Computed values

When a selenium monovacancy (V_Se) in orthorhombic Cu2SiSeS2 (space group Imm2) (optimal growth conditions for forming the defect) is calculated with r2SCAN with HSE06 band edges (remark: further charges may be stable), the formation energy with Fermi level in mid gap is 2.36 eV.